Crystal, Method, Remark, ΔEv (film relative to the substrate) [eV], ΔEc (film relative to the substrate) [eV]
P-3m1 La2O3(0001) on F-43m InSb(100), r²SCAN+rVV10 with HSE06 band edges, -, -3.12, 2.07
"monoclinic MgWO4 (110) grown on SiO2 (001) (P41212), coincidence cell 2", r²SCAN+rVV10 with HSE06 band edges, -, 0.317, -2.42
tetragonal BaTiO3 (100) grown on cubic CsHgF3 (100), r²SCAN+rVV10 with HSE06 band edges, -, -0.281, 0.672
P-4m2 InGaP2(001) [zincblende (100)] on I4/mmm Sr4As2O(001), r²SCAN+rVV10 with HSE06 band edges, -, -0.23, -0.20
Pa-3 MgTe2(110) on Fm-3m CaS(100), r²SCAN+rVV10 with HSE06 band edges, -, 1.16, -0.488
stannite-type Cu2CdSnTe4 (101) grown on monoclinic Ba2TiO4 (010), r²SCAN+rVV10 with HSE06 band edges, -, 2.24, -3.02
cubic HfPdSn (110) grown on trigonal Si3N4 (10-10), r²SCAN+rVV10 with HSE06 band edges, -, 1.74, -3.82
tetragonal BiOCl (001) grown on tetragonal CuBSe2 (101), r²SCAN+rVV10 with HSE06 band edges, -, -3.45, -2.43
monoclinic VS4 (11-1) grown on zinc-blende AgI (111)B, r²SCAN+rVV10 with HSE06 band edges, -, -0.04, -0.76
C2/c BiVO4(010) on I-42d SiO2(110), r²SCAN+rVV10 with HSE06 band edges, -, 1.82, -2.87
tetragonal BaTiO3 (100) grown on palmierite-type Sr3V2O8 (0001), r²SCAN+rVV10 with HSE06 band edges, -, 0.674, -1.27
"cubic SrTiO3 (100) grown on orthorhombic Sr2Ta2O7 (010), coincidence cell 2", r²SCAN+rVV10 with HSE06 band edges, -, 1.02, 0.00110
P212121 BaSiO3(001) on R-3c PrAlO3(10-11), r²SCAN+rVV10 with HSE06 band edges, 4f levels left out, 0.405, 1.42
cubic GaAs (111)B grown on α-GaGeTe (0001), r²SCAN+rVV10 with HSE06 band edges, -, 0.608, 1.11
P21/c LaTaO4(100) on Pca21 Bi2MoO6(100), r²SCAN+rVV10 with HSE06 band edges, -, 0.12, 2.07
P21/c Ba2TiO4(010) on Fm-3m HfO2(111), r²SCAN+rVV10 with HSE06 band edges, -, 0.73, 1.06